[PBE] orthorhombic CdZnSnO₄ in No. 74: unit cell volume (Z = 4) = 380.3 Å³, volume per atom = 13.58 Å³
[r2SCAN+rVV10] tetragonal AgBi₂GaO₅ in No. 129: unit cell volume = 262.4 Å³, number of atoms in the cell = 18
[PBEsol] tetragonal Na₂PdH₄ in No. 139: unit cell volume = 180.6 Å³, number of formula units Z = 2
[PBEsol] tetragonal Ta₃Ga in No. 123: cell volume = 67.22 Å³, number of formula units Z = 1, volume per atom = 16.81 Å³
[r²SCAN] Ni2BiTe in P4mm: conventional cell volume (4 atoms) = 84.68 Å³
[r²SCAN] rhombohedral NaLa₃Zn₄I₂ in No. 166: conventional cell volume (hexagonal axes, Z = 3) = 851.4 Å³
[r²SCAN] orthorhombic TiVB₄ in No. 71: unit cell volume (12 atoms) = 97.44 Å³
[r2SCAN+rVV10] tetragonal mercuric oxide in No. 138: cell volume V = 143.0 Å³, number of atoms in the cell = 8, volume per atom = 17.87 Å³
[LDA] orthorhombic In₃NAs₂ in No. 44: cell volume V = 275.4 Å³, number of formula units Z = 2, volume per atom = 22.95 Å³
[MACE-MPA-0 (machine-learned potential)] EuCd in R-3m (remark: doubtful: it relaxed to a cell whose proportions differ from the given one's by over 8%): volume of the conventional unit cell (hexagonal axes, Z = 3) = 204.9 Å³
[BEEF-vdW] tetragonal ScIrRhGa in No. 119: cell volume V (Z = 2) = 123.1 Å³
[r²SCAN] tetragonal dititanium nitride in No. 129: unit cell volume (6 atoms) = 73.14 Å³
[r2SCAN+U] Li4VF7 in F-43m: unit-cell volume = 567.8 Å³, number of atoms in the cell = 48
[PBEsol] tetragonal Sr₂ScNbO₆ in No. 124: conventional cell volume = 258.6 Å³, number of atoms in the cell = 20, volume per atom = 12.93 Å³
[PET-OMAD-S (machine-learned potential)] NbW in Cmme: cell volume (Z = 4) = 132.5 Å³, volume per atom = 16.56 Å³
[PBEsol] tetragonal Hf₂ZrTiO₈ in No. 82: conventional cell volume (24 atoms) = 257.8 Å³
[HSE06] W2Al in I4/mmm: unit-cell volume (6 atoms) = 92.74 Å³
[r²SCAN] InGa2As2P in Cm: unit cell volume (12 atoms) = 285.1 Å³, volume per atom = 23.76 Å³
[r²SCAN] tetragonal TaMo₂ in No. 139: unit cell volume (6 atoms) = 97.92 Å³, volume per atom = 16.32 Å³
[PBEsol] orthorhombic strontium stannate in No. 63: unit cell volume (20 atoms) = 264.5 Å³, volume per atom = 13.22 Å³
[r2SCAN+U] monoclinic Ag₂CdNiO₄ in No. 13: cell volume (Z = 2) = 207.2 Å³
[HSE06+D3(BJ)] monoclinic C₃₀H₁₀F₆N₂O₄S₂ in No. 14: conventional cell volume = 1214 Å³, number of formula units Z = 2, volume per atom = 11.24 Å³
[vdW-DF-cx] monoclinic Y₄ZrNbZn₆ in No. 12: volume of the unit cell (Z = 2) = 472.8 Å³
[PBEsol] triclinic K₂Sb₂STeSe₂ in No. 1: conventional cell volume = 261.2 Å³, number of atoms in the cell = 8